[r2SCAN+SOC] LiLu2NbO6 (P2_1/c, #14) (remark: doubtful): hole mass (harmonic mean over directions) = 2.995 m_e
[DFT (r2SCAN)] delafossite InAgO2 (R-3m, #166), +1.12% [1-100]/[11-20] shear strain (remark: doubtful): hole mass (harmonic mean over directions) = 1.049 m_e
[HSE06+D3] carbon tetrabromide (I-42m, #121) (remark: doubtful): hole mass (harmonic mean over directions) = 2.406 m_e
[rev-vdW-DF2] Ac2SiBr2 (P-3m1, #164) (remark: doubtful): hole mass (harmonic mean over directions) = 0.511 m_e